First-principles data

r2SCAN+rVV10 predicts that 4H-zinc monosulfide has a cell volume of 154.8 Å³ and a number of formula units Z of 4. MEAM (force field) gives monoclinic nickel trialuminide (P2_1/m, #11) (remark: doubtful: it relaxed to a cell whose proportions differ from the given one's by over 8%) a volume of the unit cell of 119.0 Å³ and a number of formula units Z of 2.